Simulation summary

Q: What does HSE03 give for Cu3Au-type Pd3Sn?
A: The calculated band-gap energy is 0.0 eV.

Q: What does LDA give for orthorhombic V4C3 (No. 65)?
A: The calculated band-gap energy is 0.0 eV.

Q: What does r2SCAN+U+rVV10 give for tetragonal Cs2CuNiCl6 (No. 139)?
A: The calculated band-gap energy is 1.2 eV.

Task: estimate the r2SCAN result for tetragonal YCo2Ge2 (No. 139).
Answer: calculated band-gap energy 0.0 eV

Task: estimate the HSE06 result for orthorhombic Sr2PtH6 (110) (No. 64) (7.7 Å thick film).
Answer: calculated band-gap energy 3.0 eV

Task: estimate the HSE06 result for rhombohedral Rb2Nb(IO3)6 (No. 148).
Answer: calculated band-gap energy 1.5 eV

Q: What does HSE12s give for tetragonal Zr2Ag3 (No. 129)?
A: The calculated band-gap energy is 0.0 eV.

Task: estimate the r2SCAN result for monoclinic K2Li2P2O7 (No. 15).
Answer: calculated band-gap energy 6.0 eV